LDA predicts that MgCr5S8 [F-43m] has a volume of the conventional unit cell of 967.3 Å³, a number of formula units Z of 4 and a volume per atom of 17.27 Å³. HSE06 gives ordered Ba₀.₅Sr₀.₅SbO₂Cl [Amm2] a volume of the conventional unit cell (20 atoms) of 401.9 Å³. r²SCAN predicts that In₃PAs₂ [Imm2] has a volume of the conventional unit cell (Z = 2) of 330.5 Å³ and a volume per atom of 27.54 Å³. rSCAN gives CdCuSb [F-43m] a volume of the conventional unit cell (Z = 4) of 252.2 Å³ and a volume per atom of 21.02 Å³. SevenNet-l3i5 (machine-learned potential) gives Sn₂AgAsBr₂ [P6̄m2] a volume of the conventional unit cell (Z = 1) of 171.9 Å³ and a volume per atom of 28.66 Å³. PBEsol predicts that Ti2GeN [P63/mmc] has a volume of the conventional unit cell (Z = 2) of 99.84 Å³. r²SCAN predicts that rock-salt GeC [Fm-3m] has a volume of the conventional unit cell (Z = 4) of 82.22 Å³ and a volume per atom of 10.28 Å³. r²SCAN predicts that MoSrN₂ [P6₃/mmc] has a volume of the conventional unit cell (8 atoms) of 98.64 Å³.